First-principles data

compound, space group, theory, remark, formation energy relative to the convex hull [meV/atom], density ρ [g/cm^3], formation energy with SOC [eV atom⁻¹], measured
samarium(III) iodate, #14, DFT (r2SCAN), 4f levels left out, 6, 5.44, -1.038, "Sm(IO3)3 (phase not stated): density = 5.58 g/cm³ (calculated X-ray density), formation enthalpy = -1381 kJ/mol (298 K)"